Calculated properties

[DFT-LDA] TlCdPCl6 (P312): cell volume = 239.1 Å³, number of formula units Z = 1
[r²SCAN] Zn2Ni3SbO8 (R-3m): unit cell volume (hexagonal axes) = 447.3 Å³, number of formula units Z = 3
[r2SCAN+SOC] TiVZn4 (P4/mmm): unit cell volume = 84.30 Å³, number of formula units Z = 1
[r²SCAN] NiCu3Ru5 (Imm2): unit cell volume = 227.7 Å³, number of formula units Z = 2